First-principles data

PBEsol predicts that the (11-20) surface of ScPt4Al3 in R-3m (8.6 Å film) has a surface energy γ of 1.59 J m⁻².
HSE06 predicts that (NH4)2PaF7 (100) in P2_1/c (top layer a half layer of H2F2, then H, from the bulk band edges) has a surface EA of 3.19 eV.
r²SCAN gives YCu5In7 in Imm2 a reflectivity for light of wavelength 450 nm of 70 %, a reflectivity for light of wavelength 550 nm of 71 %, a reflectivity for light of wavelength 633 nm of 71 % and a reflectivity for light of wavelength 650 nm of 71 %.
r²SCAN predicts that Ga6N5P in R3 has a lattice constant a of 5.705 Å and a c-axis length of 16.14 Å.
HSE06+D3(BJ) gives ZnGa2GeO6 in P-3m1 a theoretical direct band gap of 1.234 eV.
r²SCAN predicts that the (0001) surface of Zr2InN in P63/mmc (ending in In over Zr) has a vacuum work function of 4.02 eV.
r2SCAN+rVV10 gives Ba2SrCaSb2O in Immm an rms displacement u_rms of Ca along [100] at T = 298 K of 0.104 Å, a root-mean-square displacement of calcium atoms along b at 298 K of 0.101 Å, an rms displacement of Ca along c at 298 K of 0.110 Å, an rms displacement u_rms of Sb along [100] at T = 298 K of 0.093 Å, a root-mean-square displacement of antimony atoms along b at 298 K of 0.099 Å and an rms displacement of Sb along c at 298 K of 0.096 Å.
r²SCAN predicts that MgGeB2O6 in C2/c (temperature: 600 K) has a 50% thermal conductivity accumulation frequency at 100 nm grain size of 116 1/cm and a 90% thermal conductivity accumulation frequency at 100 nm grain size of 450 1/cm.